Calculated properties

Zn2AgLa [Fm-3m] by PET-OMat-S (machine-learned potential) -> unit-cell volume 338.8 Å³, number of atoms in the cell 16, volume per atom 21.17 Å³
Fe7Ca3Si6O24 [C2] by r2SCAN+U -> unit-cell volume (160 atoms) 1693 Å³
Ag2LiRbTe2 [P-3m1] by HSE06 -> unit-cell volume 170.0 Å³, number of atoms in the cell 6
Ni2CaSi [P63/mmc] by r2SCAN-L -> unit-cell volume (Z = 2) 134.0 Å³
YbBr2 [P-3m1] by rVV10 -> unit-cell volume 95.68 Å³, number of formula units Z 1
MgRh2Si2 [I4/mmm] by PBE -> unit-cell volume 158.6 Å³, number of atoms in the cell 10
PdBe5 [F-43m] by r2SCAN -> unit-cell volume (24 atoms) 213.4 Å³
Al4Co2Rh [R-3m] by r2SCAN+SOC -> unit-cell volume (hexagonal axes, Z = 3) 279.2 Å³, volume per atom 13.29 Å³